Calculated properties

| Formula | Symmetry | Theory | Volume [Å3/atom] |
|---|---|---|---|
| TiZn2Al | No. 123 | r2SCAN meta-GGA | 15 |